crystal  symmetry  functional  remark  bulk over shear modulus  longitudinal sound speed [km/s]  transverse sound speed [km/s]  mean sound speed [km/s]  Debye temperature [K]  minimum lattice thermal conductivity [W/(m K)]
Mg6NiRh5  Immm  r²SCAN  metallic, and in good metals electrons carry most of the heat  1.92  5.53  3.06  3.41  416  1.1
CeB2O4F  Pbca  r2SCAN+U  -  2.49  5.59  2.86  3.20  419  1.2
manganoquadratite (AgMnAsS3)  -  r²SCAN  -  2.81  3.92  1.93  2.16  238  0.59
LaPtGa  Pnma  r²SCAN  metallic, and in good metals electrons carry most of the heat  3.86  3.61  1.59  1.79  191  0.49
KReO4  I41/a  r²SCAN  -  1.85  3.04  1.70  1.89  220  0.54
Ba3ZrIr2O9  P63/mmc  r²SCAN  -  2.11  5.53  2.98  3.33  411  1.1
C2H8Cl6CuNZr  P21/c  r2SCAN+rVV10  -  2.20  3.31  1.76  1.97  239  0.63
NaGdO2  I41/amd  r²SCAN  -  1.79  5.29  2.99  3.33  410  1.1
GdNiB5O10  P21/c  r2SCAN+U  -  2.05  7.70  4.19  4.67  670  2.1
NbOF3  Cmcm  r2SCAN+rVV10  -  1.41  5.72  3.45  3.82  486  1.3
CoNi5Al6  Cmmm  r²SCAN  metallic, and in good metals electrons carry most of the heat  1.88  7.00  3.91  4.35  570  1.6
KAu4Sn6  Fddd  r²SCAN  metallic, and in good metals electrons carry most of the heat  2.60  3.19  1.61  1.81  185  0.42